r2SCAN+rVV10 shifted to the HSE06 gap predicts that triclinic C20H22Cl2CuN2O2 [P-1] has a static refractive index n(0) of 1.81, a high-frequency relative permittivity of 3.28, a refractive index at 589 nm of 1.87, a Δn (long-wavelength limit) of 0.477, a Δn at 589 nm of 0.546 and an Abbe no. of 18.